First-principles data

Formula, Space group, Method, Result
BaPd2In2, P4/nmm, r2SCAN, unit-cell volume 247.5 Å³; number of formula units Z 2
Au2Al, Fm-3m, LDA, volume of the unit cell 210.8 Å³; number of formula units Z 4
Be2BrF3, P2_1, r2SCAN, cell volume V (12 atoms) 174.1 Å³
SiC, P3m1, GFN1-xTB (tight binding), unit cell volume (10 atoms) 112.9 Å³
Sn4S2TeSe, Pm, SCAN+rVV10, conventional cell volume 219.6 Å³; number of formula units Z 1; volume per atom 27.45 Å³
WMoIrCu, Pmm2, SevenNet-0 (machine-learned potential), unit cell volume (Z = 1) 57.90 Å³
ScAlSn, I4/mmm, r2SCAN, volume of the unit cell 252.0 Å³; number of formula units Z 4
Mn5NiSb5As4, P4/n, PBE, conventional cell volume 541.2 Å³; number of formula units Z 2